With r2SCAN+rVV10 shifted to the HSE06 gap, we obtain for W3MoSe4S4 (P-6m2) a refractive index at 589 nm (across c) of 4.67 and a refractive index at 589 nm (along c) of 3.26.

With G0W0+BSE, we obtain for F8 Tl1 V1 (Amm2, No. 38) (constrained to the TlNbF8 lattice) a binding energy of the lowest direct exciton of 2.468 eV.

Calculations on Mg2CrSbO6 (P21/m) with r2SCAN+U shifted to the HSE06 gap yield an onset of direct absorption at 1 per μm of 4.21 eV, a calculated onset above band gap of 0.58 eV, an onset of direct absorption at 10 per μm of 4.77 eV, a direct absorption at 589 nm of 0.00 per μm and an efficiency of an ideal solar cell 0.5 μm thick by direct absorption of 0.0 %.

Calculations on Be1 Cd1 O4 Sn1 (I-4, No. 82) with DFT-HSE06 yield a calculated smallest direct gap of 3.272 eV, a shear modulus (Hill average) of 40.09 GPa, a Young's modulus (Hill average) of 105.5 GPa, an elastic constant C11 of 175.2 GPa, an elastic constant C12 of 93.65 GPa and an elastic constant C13 of 70.75 GPa.

Calculations on Na1 Te2 V1 (C2/m, No. 12) with r2SCAN+rVV10 yield a unscreened plasma energy of free electrons of 1.52 eV, a least unscreened plasma energy over polarisations of 0.56 eV, a lowest plasmon of 16.14 eV, a sunlight absorbed by an opaque piece of 69 %, a daylight through a 10 nm film of 53 % and a width of hyperbolic range of 0.00 eV.

With r2SCANh, we obtain for CaZn7Te8O32 (C2) a calculated band gap with spin-orbit coupling of 2.75 eV, a density of 6.22 g/cm³ and an energy above competing phases of 19 meV/atom.

With DFT-PBEsol, we obtain for cubic CaSiO3 perovskite (Pm-3m) a lowest optical phonon at the zone centre (negative if imaginary) of 216.7 cm⁻¹, a mean electronic relative permittivity of 3.844, a long-wavelength refractive index (mean over directions) of 1.961 and a birefringence (extraordinary less ordinary index) of 0.000. Measurements on CaSiO3 (wollastonite, P-1) find a refractive index of 1.63 (at 589 nm). Measurements on CaSiO3 (wollastonite, triclinic, P-1) find a size of the birefringence of 0.014 (at 589 nm, natural mineral).

Calculations on La10 O3 Sn4 (I4/mmm, No. 139) with DFT-r2SCAN yield a plasma energy of 3.2 eV, a root mean square Fermi speed of 0.36 ×10⁶ m/s, a states of both spins at Fermi level of 0.84 per eV per atom, an electron phonon coupling lambda of 0.69, a transport electron phonon coupling of 0.73 and a phonon energy below which half of the transport coupling lies of 10 meV.

Calculations on RbBaRhH6 (F-43m) with r2SCAN + spin-orbit coupling yield a valence split off energy of 0.18 eV, a valence spin splitting of 0.00 meV and a conduction spin splitting of 0.00 meV.

Calculations on CrMn2B6 (Immm) with DFT-r2SCAN yield a states at the Fermi level per eV per atom of its element (Cr 3d) of 0.43, a states at the Fermi level per eV per atom of its element (Mn 3d) of 0.19 and a states at the Fermi level per eV per atom of its element (B 2p) of 0.019.

With DFT-r2SCAN, we obtain for Ba2AgCuSb2 (P-6m2) a volume of 31 Å³/atom.

With PBEsol0, we obtain for As1 Bi2 S2 (C2/m, No. 12) a calculated band gap of 1.3 eV.